r2SCAN gives YCo₃Ga₂ (space group Cmmm, #65) a DOS(EF) of 0.33 per eV per atom.
HSE06 gives cubic AlP(110) with a tetragonal Ga₂AsP(100) [zincblende (110)] overlayer (remark: not checked against measurements) a valence band discontinuity ΔEv (positive if higher in Ga₂AsP) of 0.95 eV and a conduction band discontinuity ΔEc (positive if higher in Ga₂AsP) of 0.46 eV.
r2SCAN gives the CoPt(100) surface (space group Pmma, #51) (CoPt termination above CoPt) a workfunction of 5.13 eV.
r2SCAN predicts that La₄IrCu (space group P2₁/m, #11) has a Cu 3d orbital occupancy per atom of 9.7 and a copper 3d band centre (filled states only, Fermi level at zero) of -3.22 eV.
vdW-DF predicts that HfSiC₂ (space group Pmm2, #25) has a DOS near EF (about ±0.2 eV) of 0.371 states/eV per atom and a mean carrier speed at the Fermi energy of 5.794 10⁵ m/s.
HSE06 with spin–orbit coupling gives electrons in Pt₅InAs (space group P4/mmm, #123) a maximum S²σ/τ at 300 K of 0.44 ×10¹⁰ W/(m K² s), a maximum S²σ/τ at 600 K of 2.4 ×10¹⁰ W/(m K² s) and a maximum S²σ/τ at 900 K of 5.9 ×10¹⁰ W/(m K² s).
r2SCAN+rVV10 predicts that Cu(111) on KCl(001) (rock salt structure) has an interfacial separation of 2.90 Å.
r2SCAN gives Ca₁₂PtZn₆ (space group Im3̄, #204) a Drude plasma energy ħΩ_p of 2.36 eV, a r.m.s. Fermi speed of 2.69 ×10⁵ m/s and a product of resistivity and mean free path of 26.3 ×10⁻¹⁶ Ω m².
r2SCAN+rVV10 gives Tl₄UPu₃S₈ (space group R3̄m, #166) a ΔE_hull of 18 meV atom⁻¹, an atomisation energy per atom of 4.67 eV atom⁻¹, a density of 7.88 g/cm^3 and a formation energy with SOC of -1.417 eV atom⁻¹.
r2SCAN gives Y₃ONS₂ (space group C2/m, #12) an electron polaron coupling constant α of 2.17, an electron polaron binding energy of 117 meV, a polaron-renormalized electron effective mass of 1.8 m_0 and an effective LO phonon energy ħω_LO of 53 meV.
PBEsol+SOC gives HfIr₂In (space group Fm3̄m, #225) a calculated band gap of 0.00 eV.
r2SCAN gives OsB2 (space group P63/mmc) an average Bader charge of Os of 0.13 e and an average Bader charge of B of -0.06 e.
PBEsol+DMFT predicts that MgHfFe₄ (space group F4̄3m, #216) has a maximum PM-phase persistent d-shell moment of 1.231 μB and a largest equal-time local magnetic moment of any d shell of 2.114 μB.
r2SCAN+rVV10 predicts that C₁₂H₁₂CdN₄O₅S (space group P1̄, #2) has an elastic modulus c24 of 4.3 GPa, an elastic modulus c25 of -0.5 GPa, an elastic modulus c26 of -12.1 GPa, an elastic modulus c34 of -0.4 GPa, an elastic modulus c35 of 2.1 GPa and an elastic modulus c36 of 1.4 GPa.
r2SCAN+rVV10 predicts that the MgCdSn₂P₄(312) surface (space group I4̄, #82) (remark: may be polar) has a surface energy γ of 1.00 J/m^2.
r2SCAN gives HfFeGe₂ (space group Pbam, #55) a Hf 5d partial density of states at the Fermi level per eV per Hf atom of 0.46, a Fe 3d partial density of states at the Fermi level per eV per Fe atom of 0.75, a Ge 4s partial density of states at the Fermi level per eV per Ge atom of 0.031 and a Ge 4p partial density of states at the Fermi level per eV per Ge atom of 0.17.
r2SCAN predicts that Sr₂Zr₇O₁₆ (space group P3̄1m, #162) has a total magnetic moment per atom of 0.00 μ_B/atom.
HISS+SOC predicts that Ta2ZrWC3 (space group R3m) (on the lattice of Ta2NbWC3) has a DOS near EF (about ±0.2 eV) of 0.240 states/eV per atom.
r2SCAN predicts that TiTa₄W₃ (space group P4/mmm, #123) has a total magnetic moment per atom of 0.00 μ_B/atom.
r2SCAN+rVV10 predicts that C₃H₆N₆O₅ (space group P2₁/c, #14) has a C 2p orbital occupancy per atom of 1.9, a C 2p-band center vs. VBM (occupied states) of -5.28 eV, a H 1s orbital occupancy per atom of 0.5, a H 1s-band center vs. VBM (occupied states) of -7.73 eV, an O 2p orbital occupancy per atom of 4.3 and an O 2p-band center vs. VBM (occupied states) of -4.00 eV.
a model fitted to full electron-phonon transport (PBEsol, on bands fitted to HSE06's, with spin-orbit coupling) gives Zn₂SnS₄ (space group I4̄, #82) (carriers: holes) an optimal orientation-averaged p-type S²σ from a model fitted to full e-ph matrix elements of 9.4 μW/(cm K²).
r2SCAN gives Ba₂SrMoO₆ (space group I4/m, #87) an energy separation between the two highest valence bands of 0.04 eV.
HSE06 gives FrK₅F₆ (space group C2/m, #12) a calculated smallest direct gap of 7.50 eV, a calculated energy gap including spin-orbit interaction of 7.20 eV and a calculated minimum direct band gap with spin-orbit coupling of 7.20 eV.
r2SCAN predicts that ZrMnFeSi2 (space group I-4m2) has a slope of ln(magnetic moment) vs. ln(volume) of 1.70 and a K of 136 GPa.
HSE06 predicts that the Nb 3d5/2 core level of InNbO4 (space group P2/c) has a binding energy relative to the valence band maximum of 202.87 eV.
HSE06 predicts that Mg₂GeO₄ (space group I4̄2m, #121) has a C13 of 78.17 GPa, a C33 of 97.45 GPa, a C44 of 50.30 GPa, a Poisson's ratio νH in the Hill approximation of 0.336, a longitudinal acoustic velocity (polycrystalline average) of 6.372 km s⁻¹ and an isotropic aggregate VS of 3.166 km s⁻¹. In experiments on Mg2GeO4 (olivine structure, Pnma), the longitudinal speed of sound is 7.31 km/s (polycrystal, bulk density 4.038 g/cm3) and the transverse speed of sound is 4.22 km/s (polycrystal, bulk density 3.97 g/cm3).
HSE06 with spin–orbit coupling gives holes in Ag₂SiS₃ (space group P2₁/c, #14) a thermoelectric power at 300 K and a carrier density of 1e+18 cm⁻³ of 619 uV/K, a thermoelectric power at 300 K and a carrier density of 1e+19 cm⁻³ of 421 uV/K, a thermoelectric power at 300 K and a carrier density of 1e+20 cm⁻³ of 229 uV/K and a thermoelectric power at 300 K and a carrier density of 1e+21 cm⁻³ of 78 uV/K.
r2SCAN with HSE06 band edges gives Cl_O in Al₄SnO₇ (space group Pmn2₁, #31) (site 4b at 0.15 0.2 0.66) (remark: further charges may be stable) a (1+/0) CTL above the VBM of 3.77 eV and a (1+/0) CTL below the CBM of 0.90 eV.
r2SCAN+rVV10 predicts that the (01-12) surface of MgSn2Te3 (space group P-3m1) has a VBM depth below vacuum of 4.21 eV.
r2SCAN+rVV10 predicts that hexagonal MnTe(0001) on a cubic ZnTe(111)A substrate, coincidence cell 2 has a work of separation of 1.11 J/m^2, a shortest film–substrate distance of 2.58 Å and an interface dipole of 0.626 eV.
r2SCAN predicts that Hf₄InSn (space group Cmmm, #65) has a number of interstitial electrons per formula unit of 0.27.
r2SCAN gives NaSr₃RuO₆ (space group R3̄c, #167) a compression modulus of 104 GPa.